DFT results

Compound  Symmetry  Functional  Unit cell volume (Z = 2) [Å³]
OsRe  Pmma, orthorhombic  PET-OMAD-S (machine-learned potential)  56.80